Computed values

Q: What does r2SCAN+SOC give for rhombohedral Ti-V compound TiV7 (R-3m, No. 166)?
A: The m_L(Ti) with spins along the c direction is -0.008 μB and the m_L(Ti) with spins along the a direction is -0.009 μB.

Task: estimate the r2SCAN+SOC result for holes in La2Ti4O11 (C2/c).
Answer: absolute Seebeck coefficient S(T = 600 K) at doping level N = 1e+18 cm⁻³ 788 μV/K, absolute Seebeck coefficient S(T = 600 K) at doping level N = 1e+19 cm⁻³ 590 μV/K, absolute Seebeck coefficient S(T = 600 K) at doping level N = 1e+20 cm⁻³ 392 μV/K and absolute Seebeck coefficient S(T = 600 K) at doping level N = 1e+21 cm⁻³ 194 μV/K

Q: What does DFT-r2SCAN give for a small hole polaron in triclinic hafnium titanium oxide HfTi3O8 (P-1, No. 2)?
A: The trapping energy is 0.13 eV, the energy level above the valence band maximum is 0.89 eV and the lattice distortion energy is 0.76 eV.

Task: estimate the DFT-r2SCAN result for tetragonal lanthanum nickel iridium antimonide La2Ni4IrSb3 (P-4m2, No. 115).
Answer: average net Bader charge per La atom 1.56 e, average net Bader charge per Ni atom -0.30 e, average net Bader charge per Ir atom -0.91 e and average net Bader charge per Sb atom -0.34 e

Task: estimate the r2SCAN+SOC result for electrons in ZnCrO4 (Cmcm).
Answer: peak thermoelectric power factor per relaxation time at room temperature 11 ×10¹⁰ W/(m K² s), peak thermoelectric power factor per relaxation time at 600 K 26 ×10¹⁰ W/(m K² s) and peak thermoelectric power factor per relaxation time at 900 K 32 ×10¹⁰ W/(m K² s)

Q: What does r2SCAN with HSE06 band edges give for the N self-interstitial in chalcopyrite ZnSnN2 (I-42d, No. 122) (remark: further charges may be stable)?
A: The number of unpaired electrons in the +2 charge state is 1 and the number of unpaired electrons in the +1 charge state is 2.

Task: estimate the PBEsol+DMFT result for the (110) surface of IrCoGa2 (P4/mmm) (8.3 Å film).
Answer: largest long-lived d-shell local moment in the paramagnetic state 0.459 μB, instantaneous d-shell moment (maximum over sites) 1.477 μB and QP mass enhancement 1.545

Task: estimate the HSEsol result for tetragonal cadmium zinc tin arsenide CdZn7Sn8As16 (I-4, No. 82).
Answer: net spin moment 0.0 Bohr magnetons per atom

Task: estimate the r2SCAN+rVV10 result for In2SnTe (I-42d) (at 600 K).
Answer: median free path ℓ of the phonons that carry heat 43 nm, median group velocity v_g of the heat carriers 1.7 km/s and τ_median of heat-conducting phonons 25 ps

Task: estimate the DFT-r2SCAN result for monoclinic yttrium rhodium germanide Y2Rh2Ge (C2/c, No. 15).
Answer: B_0 113 GPa

Task: estimate the DFT-r2SCAN result for tetragonal Ca-Pt-Ag compound Ca5Pt4Ag (P4/mmm, No. 123).
Answer: elastic modulus c11 108 GPa, elastic modulus c12 52.2 GPa, elastic modulus c13 47.3 GPa, elastic modulus c33 97.8 GPa, elastic modulus c44 34.1 GPa and elastic modulus c66 34.5 GPa

Task: estimate the DFT-r2SCAN result for monoclinic HfZr2Ni2Pd2As4 (Pm, No. 6).
Answer: resistivity × MFP, worst axis 169 ×10⁻¹⁶ Ω m²

Task: estimate the DFT-r2SCAN result for Cs2Cd(SeO3)2 (R-3m).
Answer: average frequency weighted by the Cs partial VDOS 72 cm^-1, average frequency weighted by the Cd partial VDOS 116 cm^-1, average frequency weighted by the Se partial VDOS 248 cm^-1 and average frequency weighted by the O partial VDOS 391 cm^-1

Task: estimate the r2SCAN+rVV10 result for rhombohedral Pt2SbTe (R3m, No. 160).
Answer: elastic modulus c11 114 GPa, elastic modulus c12 75.7 GPa, elastic modulus c13 51.9 GPa, elastic modulus c33 85.2 GPa, elastic modulus c44 23.4 GPa and elastic modulus c14 5.7 GPa

Q: What does MACE-MPA-0 (machine-learned potential) give for rhombohedral scandium indium aluminum nitride Sc2In2AlN5 (R-3m, No. 166) (R-3m atomic arrangement with 25% mixed pairs)?
A: The average volume per atom is 11 Å³/atom.

Task: estimate the r2SCAN+D3(BJ) result for LiIrTe2 (R-3m).
Answer: electron effective mass m* 0.47 m₀